Simulation summary

We ran r2SCAN+rVV10 on La$_5$N$_4$O$_3$Sr$_2$ (I4/mmm) and found that its unit cell volume (28 atoms) is 499.8 Å³ and its volume per atom is 17.85 Å³. We ran HISS on CaTiBr5 (C2/c) and found that its unit cell volume (28 atoms) is 889.3 Å³ and its volume per atom is 31.76 Å³.